Computed values

ThRh2B2C (space group No. 139) by r²SCAN with spin–orbit coupling (remark: The undoped crystal's own electrons and holes change the coefficient by 10 μV/K or more up to 10²¹ per cm³ at 300 K, up to 10²¹ at 600 K and up to 10²¹ at 900 K, and the second set's often at heavier doping and lower temperature too. Those values, of which some even have their sign reversed, hang on the overlap, and on giving electrons and holes the same relaxation time. r2SCAN can close a real gap) => undoped conductivity over relaxation time (a, 300 K) 340 ×10¹⁸ per Ω m s, undoped conductivity over relaxation time (a, 600 K) 350 ×10¹⁸ per Ω m s, undoped conductivity over relaxation time (a, 900 K) 350 ×10¹⁸ per Ω m s, undoped conductivity over relaxation time (c, 300 K) 460 ×10¹⁸ per Ω m s, undoped conductivity over relaxation time (c, 600 K) 460 ×10¹⁸ per Ω m s, undoped conductivity over relaxation time (c, 900 K) 460 ×10¹⁸ per Ω m s